{"compound": "TiAgF6", "space_group": "P-1", "system": "(001) plane strained biaxially by +1.5%", "method": "GGA-PBEsol", "lowest optical phonon at the zone centre (negative if imaginary) [cm⁻¹]": 65.99}
{"compound": "Pt2SnSi2", "space_group": "P63/mmc", "method": "r²SCAN", "superconducting gap [meV]": 0.043, "London penetration depth [nm]": 38, "coherence length [nm]": 3400, "Sommerfeld coefficient with phonon enhancement [mJ/(K² mol of formula units)]": 4.4, "states of both spins at Fermi level [per eV per atom]": 0.26, "plasma energy [eV]": 6.1}
{"compound": "CuZn4(TeO3)4Cl2", "space_group": "P-1", "method": "HSE", "computed least direct gap [eV]": 3.84, "computed band gap with spin-orbit coupling [eV]": 3.77}
{"compound": "ScHf3Sn2C2", "space_group": "P3m1", "method": "r²SCAN", "formation energy [eV per atom]": -0.8}
{"compound": "MgSc2S4", "space_group": "Pbam", "method": "r²SCAN", "formation energy [eV per atom]": -1.9}
{"compound": "Fm-3m PbS(100) on Ia-3 Sc2O3(100)", "method": "r2SCAN+rVV10", "work of separation [J/m²]": 1.18, "shortest distance across [Å]": 2.21, "interface dipole [eV]": 1.35}
{"compound": "SrAl4O7", "space_group": "C2/c", "system": "strontium self-interstitial (Sr_{i}), in the growth environment that most promotes this defect", "method": "r2SCAN with HSE06 band edges", "remark": "further charges may be stable", "formation energy with Fermi level in mid gap [eV]": -0.05}
{"compound": "SrLuCuS3", "space_group": "Cmcm", "method": "r²SCAN", "formation energy [eV per atom]": -1.9}
{"compound": "Y6Mg5Ag", "space_group": "Cmmm", "method": "r²SCAN", "mean Bader basin volume (Y) [Å³]": 22.5, "mean Bader basin volume (Mg) [Å³]": 30.1, "mean Bader basin volume (Ag) [Å³]": 38.7}
{"compound": "non-crystalline La0.59Hf0.29Al0.12O1.65", "method": "r2SCAN+rVV10", "remark": "a learned potential made the glass", "mean Born charge (Al) [e]": 2.75, "mean Born charge (Hf) [e]": 4.73, "mean Born charge (La) [e]": 4.12, "mean Born charge (O) [e]": -2.50}
{"compound": "NbWMoC3", "space_group": "Cm", "method": "PET-OMAD-S (machine-learned potential)", "bulk modulus [GPa]": 314}
{"compound": "Fe2RhAu", "space_group": "I4/mmm", "method": "PET-OMat-S (machine-learned potential)", "volume [Å³ per atom]": 14}